First-principles data

At the hybrid DFT (HSE06) level, a Cr atom occupying a Si site (Cr_Si) in Na2Si2O5 glass (remark: this method missed its lab check; a learned potential made the glass; HSE06 spreads holes too much in silica; only 3 of 6 sites gave a value; often inside a band) shows a standard deviation of the site distribution of vertical levels for the -1 to -2 transition, referenced to the valence band top of 0.20 eV.

At the hybrid DFT (HSE06) level, Ir on In's site in amorphous InGaZnO4 (remark: this method missed its lab check; a learned potential made the glass; often inside a band) shows a standard deviation of the site distribution of vertical levels for the +1 to 0 transition, referenced to the valence band top of 0.26 eV.

At the hybrid DFT (HSE06) level, a W atom occupying a Sn site (W_Sn) in SnO2 glass (remark: this method missed its lab check; a learned potential made the glass) shows a standard deviation of the site distribution of vertical levels for the +1 to +2 transition, referenced to the valence band top of 0.38 eV.

According to hybrid DFT (HSE06), interstitial O in amorphous Y2O3 (remark: this method missed its lab check; a learned potential made the glass) has a standard deviation of the site distribution of vertical levels for the -1 to -2 transition, referenced to the valence band top of 0.46 eV.

According to hybrid DFT (HSE06), a Ce atom occupying a W site (Ce_W) in WO3 glass (remark: this method missed its lab check; a learned potential made the glass) has a standard deviation of the site distribution of vertical levels for the 0 to -1 transition, referenced to the valence band top of 0.29 eV and a standard deviation of the site distribution of vertical levels for the -3 to -2 transition, referenced to the valence band top of 0.48 eV.

At the hybrid DFT (HSE06) level, In on Al's site in amorphous Zr2Al2O7 (remark: this method missed its lab check; a learned potential made the glass; only 3 of 6 sites gave a value) shows a standard deviation of the site distribution of vertical levels for the +1 to 0 transition, referenced to the valence band top of 0.26 eV and a standard deviation of the site distribution of vertical levels for the -1 to -2 transition, referenced to the valence band top of 0.26 eV.

According to hybrid DFT (HSE06), O vacancy in amorphous Si4O5N2 (remark: this method missed its lab check in oxides; a learned potential made the glass; HSE06 spreads holes too much in silica) has a standard deviation of the site distribution of vertical levels for the +2 to +1 transition, referenced to the valence band top of 0.57 eV, a standard deviation of the site distribution of vertical levels for the +1 to 0 transition, referenced to the valence band top of 0.69 eV, a standard deviation of the site distribution of vertical levels for the -1 to 0 transition, referenced to the valence band top of 1.15 eV and a standard deviation of the site distribution of vertical levels for the -2 to -1 transition, referenced to the valence band top of 0.76 eV.

At the hybrid DFT (HSE06) level, a Mn atom occupying a Si site (Mn_Si) in HfSiO4 glass (remark: this method missed its lab check; a learned potential made the glass; often inside a band) shows a standard deviation of the site distribution of vertical levels for the 0 to +1 transition, referenced to the valence band top of 0.25 eV.